Calculations on K2MgU3O11 (R-3c) with DFT (r2SCAN) yield a unit cell volume (hexagonal axes) of 1467 Å³ and a number of atoms in the cell of 102.
With PET-MAD-S 1.6 (machine-learned potential), we obtain for Ca2Sn (P63/mmc) a cell volume (6 atoms) of 179.3 Å³.
Calculations on M'-YTaO₄ (P2/c) with CHGNet 0.3.0 (machine-learned potential) yield a cell volume V (12 atoms) of 152.2 Å³.
Calculations on Lu₆MnGe₂ (P6̄2m) with DFT (r2SCAN) yield a unit cell volume of 213.5 Å³ and a number of atoms in the cell of 9.
With DFT (r2SCAN), we obtain for Ce₃Pb₂Sn₅ (Cmmm) a unit cell volume (Z = 2) of 567.0 Å³ and a volume per atom of 28.35 Å³.
With DFT-LDA, we obtain for Na₂TeO₄ (I4̄2m) a volume of the unit cell (14 atoms) of 249.2 Å³.
With DFT (PBEsol), we obtain for BaZrSe3 (Pm-3m) a volume of the conventional unit cell (5 atoms) of 140.6 Å³ and a volume per atom of 28.13 Å³.
With GFN1-xTB (tight binding), we obtain for Mo₆AgSe₈ Chevrel phase a unit cell volume (hexagonal axes, 45 atoms) of 980.3 Å³ and a volume per atom of 21.78 Å³.
Calculations on CaSc2Se4 (P2/m) with r²SCAN+rVV10 yield a volume of the conventional unit cell of 175.4 Å³ and a number of atoms in the cell of 7.
Calculations on SnPt₃S₆Se₂ (P3m1) with HSE06+D3(BJ) yield a volume of the unit cell of 225.5 Å³ and a number of atoms in the cell of 12.
With DFT (r2SCAN), we obtain for Na₂La₄Ge₂Te₃ (P3̄m1) a cell volume V of 355.3 Å³ and a number of formula units Z of 1.
Calculations on cubic spinel CdIn₂O₄ with r²SCAN+D3(BJ) yield a volume of the conventional unit cell (56 atoms) of 772.3 Å³.
With SevenNet-0 (machine-learned potential), we obtain for Cd2SSe (Cccm) a unit cell volume of 714.0 Å³, a number of formula units Z of 8 and a volume per atom of 22.31 Å³.
With hybrid DFT (HSE06), we obtain for NaMgSbCl₆ (P312) a unit cell volume (9 atoms) of 238.3 Å³.
With PET-OMat-S (machine-learned potential), we obtain for Ti₂PBr (P6̄m2) a volume of the conventional unit cell of 69.11 Å³ and a number of atoms in the cell of 4.
Calculations on Li2SiTe3 (Cc) with hybrid DFT (HSE06) yield a conventional cell volume (24 atoms) of 709.9 Å³.